| Compound | Symmetry | Theory | Result |
|---|---|---|---|
| delafossite AgCoO2 | R-3m | MACE-MPA-0 (machine-learned potential) | conventional cell volume (hexagonal axes, Z = 3) 132.4 Å³ |
| Eu2MoO4S2 | I-42m | r2SCAN | cell volume 356.6 Å³; number of formula units Z 2 |
| monoclinic SrMoON2 | #14 | r2SCAN | volume of the conventional unit cell 527.2 Å³; number of formula units Z 8 |
| tetragonal Pd5In2Cu | #139 | WC | unit cell volume 247.6 Å³; number of formula units Z 2; volume per atom 15.47 Å³ |
| cubic ThRhSb | #216 | r²SCAN+rVV10 | unit cell volume (12 atoms) 298.0 Å³ |
| alpha-PbO | #129 | PET-OMat-S+D3(BJ) (machine-learned potential) | unit cell volume 80.35 Å³; number of formula units Z 2; volume per atom 20.09 Å³ |
| EuCuP | P63/mmc | PBE | volume of the conventional unit cell 116.7 Å³; number of formula units Z 2; volume per atom 19.46 Å³ |
| rhombohedral Pt3Cu | #166 | PBEsol | volume of the conventional unit cell (hexagonal axes) 170.8 Å³; number of atoms in the cell 12 |
| monoclinic Ta4NbCr3C4 | #6 | SCAN | unit cell volume 146.4 Å³; number of formula units Z 1; volume per atom 12.20 Å³ |
| cubic Sn5C3 | #215 | PBEsol | unit cell volume (8 atoms) 160.3 Å³ |
| monoclinic PtAg5 | #6 | EAM (force field) | unit cell volume 98.71 Å³; number of atoms in the cell 6 |
| tetragonal SrMo2Si2C | #123 | BEEF-vdW | cell volume 100.1 Å³; number of atoms in the cell 6 |